First-principles data

HfZrO4 in Pc, No. 7, O_{i}–O_{i} pair, an ordered alloy by DFT (r2SCAN) (remark: the host may rearrange around O_i–O_i(+4); O_i–O_i(+4) may not be converged; the host may rearrange around O_i(+2)) => E_bind for (O_{i}-O_{i})•••• formed from O_{i}•• + O_{i}•• (positive if bound) 0.07 eV
β-Ga2O3 in C2/m, Ca on Ga's site next to Ti on Ga's site by hybrid DFT (HSE06) => E_bind for Fermi level at the host's own trapped hole's level (positive if bound) 0.21 eV, E_bind for EF = Ev + Eg/2 (positive if bound) 0.70 eV, E_bind for n-type limit, EF = Ec (positive if bound) 0.04 eV, E_bind for neutral defects (positive if bound) 3.46 eV
monoclinic ZrO2 in P2_1/c, No. 14, Sc_{Zr}–N_{O} pair by DFT (r2SCAN) (remark: the host may rearrange around N_O–Sc_Zr(+3)) => E_bind for (N_{O}-Sc_{Zr})••• formed from N_{O}•••• + Sc_{Zr}′ (positive if bound) 1.24 eV
α-quartz GeO2, V_{O}–Si_{Ge} pair by hybrid DFT (HSE06) (remark: Si_Ge–v_O(+2) may not be converged) => E_bind for (Si_{Ge}-V_{O})•• formed from Si_{Ge}× + V_{O}•• (positive if bound) -0.10 eV